Simulation summary

r2SCAN+rVV10 predicts that potassium silver selenide (K₃AgSe₄) (Immm) has an E_hull of 84 meV/atom, a cohesive energy of the solid of 2.91 eV per atom, a total DOS at the Fermi energy of 0.47 per eV per atom, an unrenormalized Sommerfeld coefficient γ_0 of 8.80 mJ/(mol K²) and a density of 3.64 g/cc.

r2SCAN gives UCu4Au (F-43m) an E_hull of 0.0 meV/atom, a cohesive energy of the solid of 4.21 eV per atom, a total DOS at the Fermi energy of 0.58 per eV per atom, an unrenormalized Sommerfeld coefficient γ_0 of 8.16 mJ/(mol K²), a density of 12.64 g/cc and a formation enthalpy with spin-orbit coupling of -0.155 eV per atom. In experiments on it, the Sommerfeld coefficient is 102 mJ/(mol K²) (AuBe5 type, polycrystal, fit 2-30 K, below magnetic ordering).

r2SCAN+rVV10 gives TiSiTaOx glass (Ti:Si:Ta = 51:35:14) (remark: a learned potential made the glass) a S_vib at T = 300 K of 2.02 k_B per atom and a zero point energy E_ZP of 84.9 meV/atom.

r2SCAN predicts that yttrium silver fluoride (YAg₆F₁₂) (R-3) has an E_hull of 48 meV/atom, a cohesive energy of the solid of 3.58 eV per atom, a total DOS at the Fermi energy of 0.28 per eV per atom, an unrenormalized Sommerfeld coefficient γ_0 of 12.5 mJ/(mol K²) and a density of 5.52 g/cc.

r2SCAN predicts that the Ca-Ag-Au-Zn compound CaAgAuZn₂ (Imm2) has an E_hull of 66 meV/atom, a cohesive energy of the solid of 2.63 eV per atom, a total DOS at the Fermi energy of 0.35 per eV per atom, an unrenormalized Sommerfeld coefficient γ_0 of 4.15 mJ/(mol K²), a density of 7.93 g/cc and a formation enthalpy with spin-orbit coupling of -0.369 eV per atom.

r2SCAN gives the W-Mo-Cr compound W₆MoCr (P4/mmm) an E_hull of 73 meV/atom, a cohesive energy of the solid of 7.04 eV per atom, a total DOS at the Fermi energy of 0.50 per eV per atom, an unrenormalized Sommerfeld coefficient γ_0 of 9.44 mJ/(mol K²), a density of 16.88 g/cc and a formation enthalpy with spin-orbit coupling of 0.079 eV per atom.

r2SCAN+rVV10 predicts that ordered HgTe₀.₇₅S₀.₂₅ (P-4m2) has an E_hull of 30 meV/atom, a cohesive energy of the solid of 1.85 eV per atom, a total DOS at the Fermi energy of 0.006 per eV per atom, an unrenormalized Sommerfeld coefficient γ_0 of 0.026 mJ/(mol K²), a density of 7.82 g/cc and a formation enthalpy with spin-orbit coupling of -0.167 eV per atom.

r2SCAN gives the Lu-Pd-Zn compound LuPdZn (P-62m) an E_hull of 15 meV/atom, a cohesive energy of the solid of 4.05 eV per atom, a total DOS at the Fermi energy of 0.66 per eV per atom, an unrenormalized Sommerfeld coefficient γ_0 of 4.68 mJ/(mol K²) and a density of 10.35 g/cc.

r2SCAN gives AuSn (Pnma) an E_hull of 32 meV/atom, a cohesive energy of the solid of 3.44 eV per atom, a total DOS at the Fermi energy of 0.44 per eV per atom, an unrenormalized Sommerfeld coefficient γ_0 of 2.06 mJ/(mol K²), a density of 11.92 g/cc and a formation enthalpy with spin-orbit coupling of -0.098 eV per atom. In experiments on AuSn (NiAs type, P63/mmc), the density is 11.6 g/cm³. In experiments on AuSn (nickel arsenide structure, P63/mmc), the formation enthalpy is -31 kJ/mol.

r2SCAN predicts that terbium rhodium boride (TbRh₄B₄) (P4₂/nmc) has an E_hull of 17 meV/atom, a total DOS at the Fermi energy of 0.48 per eV per atom, an unrenormalized Sommerfeld coefficient γ_0 of 10.17 mJ/(mol K²) and a density of 9.74 g/cc.

PBEsol+DMFT gives the Cu-Ni compound Cu₂Ni (Cmcm) an electronic specific-heat coefficient γ of 4.740 mJ/(mol K²).

r2SCAN predicts that BaScSi (P4/nmm) has an E_hull of 46 meV/atom, a cohesive energy of the solid of 4.14 eV per atom, a total DOS at the Fermi energy of 0.44 per eV per atom, an unrenormalized Sommerfeld coefficient γ_0 of 3.09 mJ/(mol K²) and a density of 3.97 g/cc.